Task: estimate the HSE06 result for Cs₂K₄I₅Br (space group #38) ([001]–[010] shear strain: +1.8%).
Answer: effective mass of electrons 0.37 m_e

Task: estimate the LDA result for phi-AgIn₂ (space group #140).
Answer: density of states within about 0.4 eV of the Fermi energy 0.406 states/eV per atom

Q: What does r2SCAN give for Cd₃(AsO₄)₂ (space group #2)?
A: The energy above hull (E_hull) is 10 meV per atom, the cohesive energy of the solid is 3.86 eV per atom and the density is 5.85 g/cm^3.

Task: estimate the r2SCAN shifted to the HSE06 gap with spin–orbit coupling result for Ca₂SI₂ (space group #166).
Answer: direct absorption edge (α = 1 μm⁻¹) 4.15 eV, theoretical onset–gap separation (E_onset − E_gap) 0.76 eV, direct absorption edge (α = 10 μm⁻¹) 4.51 eV, absorption coefficient at 589 nm from direct transitions 0.00 per μm and maximum theoretical PV efficiency for a 0.5-micrometer-thick absorber (direct absorption only) 0.0 %

Task: estimate the r2SCAN result for Rb₄RuO₄ (space group #12).
Answer: magnetization M 0.22 μB/atom

Q: What does r2SCAN give for Zr₆Zn₅Sn (space group #71)?
A: The tin 5p occupation number per atom is 3.3 and the occupied Sn 5p band centre relative to EF is -3.00 eV.

Task: estimate the r2SCAN+rVV10 shifted to the HSE06 gap result for C12H12N4O7 (space group P21).
Answer: zero-frequency electronic refractive index 1.84, ε∞ 3.39, n(589 nm) 1.95, birefringence Δn at long wavelengths 0.307, birefringence at 589 nm 0.390 and Abbe number Vd 7.4

Task: estimate the r2SCAN result for Mo8Ga40C (space group R-3).
Answer: atomic volume 17.1 A^3/atom

Q: What does r2SCAN give for the (10-10) surface of hexagonal diamond Si (space group P63/mmc) (ending in Si over Si)?
A: The Si surface-atom displacement along the outward normal, referenced to the slab center is -0.19 Å.

Q: What does HSE06 give for a neutral Cl interstitial in CsCdVCl6 (space group P312) (27-atom cell)?
A: The theoretical E_LUMO − E_HOMO is 1.683 eV, the net spin magnetic moment per cell is 5 μ_B and the largest single-site spin moment (m_max) is 1.813 μ_B.

Q: What does r2SCAN+rVV10 give for LiVBr₄ (space group #10) (parallel (FM) spin order)?
A: The largest single-site spin moment (m_max) is 1.831 μ_B.

Task: estimate the r2SCAN+rVV10 with HSE06 band edges result for 1L-MoSeS/1L-WTeS (remark: this method failed a lab check: barrier for holes).
Answer: valence band offset of the bottom layer with respect to the top layer 0.253 eV

Q: What does r2SCAN with spin–orbit coupling give for holes in Ti₃AlC₂ (space group #194) (remark: The undoped crystal's own electrons and holes change the coefficient by 10 μV/K or more up to 10²¹ per cm³ at 300 K, up to 10²¹ at 600 K and up to 10²¹ at 900 K, and the second set's often at heavier doping and lower temperature too. Those values hang on the overlap, and on giving electrons and holes the same relaxation time. r2SCAN can close a real gap. HSE06 gives these bands no gap)?
A: The Seebeck coefficient at 900 K and a carrier concentration of 1e+18 cm⁻³ is 22 uV/K, the Seebeck coefficient at 900 K and a carrier concentration of 1e+19 cm⁻³ is 22 uV/K, the Seebeck coefficient at 900 K and a carrier concentration of 1e+20 cm⁻³ is 22 uV/K and the Seebeck coefficient at 900 K and a carrier concentration of 1e+21 cm⁻³ is 24 uV/K.

Q: What does r2SCAN give for ScIrAu₂ (space group #123) (remark: metallic, and in good metals electrons carry most of the heat)?
A: The K/G is 2.67, the speed of longitudinal sound waves is 4.15 km/s, the transverse acoustic velocity is 2.08 km/s, the Debye velocity is 2.33 km/s, the θ_Debye is 272 K and the amorphous limit of the lattice thermal conductivity is 0.71 W/m·K.

Task: estimate the r2SCAN result for Ce₂Al₃Ge₄ (space group #64).
Answer: theoretical band-gap energy 0.00 eV

Q: What does PBEsol give for LaPt (space group #63)?
A: The e-ph coupling constant is 0.402 and the average distance an electron travels between collisions at 300 K is 7.404 nm.

Task: estimate the HSE06 result for KLaCdBr6 (space group P-31c).
Answer: theoretical Eg^dir 4.77 eV, theoretical band gap with SOC 4.63 eV and theoretical smallest direct gap including spin–orbit coupling (SOC) 4.63 eV

Task: estimate the r2SCAN result for NiCuAl (space group #74).
Answer: density 6.664 g/cm^3, avg. NN distance rNN 2.437 Å, a-axis lattice constant 4.594 Å, lattice constant b 5.070 Å, lattice constant c 6.385 Å and mean distance between the nickel site and the 16 closest atoms 2.804 Å

Q: What does HSE12s give for Li₂InScSe₃S (space group #1)?
A: The theoretical smallest direct gap is 3.556 eV.

Task: estimate the r2SCAN+rVV10 result for Ag₂MoO₂F₄ (space group #12).
Answer: mean Bader effective charge QB of Ag 0.82 e, mean Bader effective charge QB of Mo 2.98 e, mean Bader effective charge QB of O -0.96 e and mean Bader effective charge QB of F -0.67 e

Q: What does r2SCAN give for FeRhIr (space group #156)?
A: The DOS at the Fermi level is 1.16 per eV per atom.

Task: estimate the r2SCAN result for HfNb₂Au (space group #99).
Answer: hyperbolic bandwidth 0.00 eV and mean imaginary part of the interband dielectric function from 800 to 2500 nm 53

Task: estimate the r2SCAN's bands fitted to HSE06's (with spin-orbit coupling) result for chalcopyrite AgAlTe₂ (temperature: 600, bands: hse06, carriers: electrons, doping: 19).
Answer: HSE06+SOC band gap of the bands used 1.94 eV

Task: estimate the r2SCAN result for Mg₅RhPt₄ (space group #123).
Answer: ρλ along the worst axis 21.9 ×10⁻¹⁶ Ω m²

Task: estimate the HSE06 result for CuInSeS (space group #9) (temperature: 300).
Answer: c-axis lattice thermal conductivity at 300 K from the Boltzmann transport equation with HSE06 6.55 W/m·K

Task: estimate the PBEsol+DMFT result for a neutral Pt vacancy (VPt) (site 3 of 5) in Ti₃MnPt₁₂ (space group #123) (32-atom supercell).
Answer: largest persistent d-electron local moment in the paramagnet 4.009 μ_B and largest instantaneous d-shell magnetic moment 4.093 μ_B

Q: What does r2SCAN give for Cd4SiS6 (space group Cc)?
A: The hole mass 4° off the a-axis is 1.1 m_e, the effective hole mass parallel to b is 1.3 m_e and the effective hole mass along a direction tilted 4° from the normal to the a–b plane is 4.4 m_e.

Task: estimate the r2SCAN result for Ba₃MgGe₂ (space group #72) (at 600 kelvin).
Answer: median free path ℓ of the phonons that carry heat 14 nm, median phonon group velocity (heat-carrying modes) 1.7 km/s and median phonon lifetime (heat-carrying modes) 8.0 ps

Q: What does r2SCAN+rVV10 give for amorphous 48.1Al₂O₃·19.3SiO₂·17.8HfO₂·14.8SrO (remark: a learned potential made the glass)?
A: The average Z*(Al) is 2.75 e, the average Z*(Hf) is 4.43 e, the average Z*(O) is -1.89 e, the average Z*(Si) is 3.21 e and the average Z*(Sr) is 2.49 e.

Task: estimate the r2SCAN+rVV10 result for Cs₃SnTe₃ (space group #15).
Answer: shear modulus 8 GPa and E 20 GPa

Task: estimate the PBEsol result for La4Se3SCl4 (space group Pm) (-1.2% biaxial strain in the (001) plane) (remark: doubtful).
Answer: total (electronic + ionic) dielectric constant 17.9

Task: estimate the HSE06 result for Al5P3BiSb (space group R3m) (+1.8% shear strain between [1-100] and [0001]) (remark: doubtful).
Answer: theoretical smallest direct gap 0.559 eV